DFT results

compound & space group & functional & Debye characteristic temperature from elastic data [K] \\
\hline
Pd5PtAl2 & I4/mmm & r2SCAN & 325.6 \\